First-principles data

RbUSeS (space group R3m) / r2SCAN+rVV10 / spin polarisation of current: 100 %
Rb$_{3}$PbPu$_{3}$Se$_{8}$ (space group R-3m) / r2SCAN+rVV10 / spin polarisation of current: 100 %